DFT results

Formula & Space group & Method & Result \\
\hline
Ba$_2$GaSi & P2$_1$/m & DFT (r2SCAN) & mean Bader charge (Ba) 1.13 e; mean Bader charge (Ga) -0.87 e; mean Bader charge (Si) -1.39 e \\
Nb$_3$Ir$_5$ & Amm2 & DFT (r2SCAN) & lowest optical phonon at the zone centre (negative if imaginary) 99.77 cm⁻¹ \\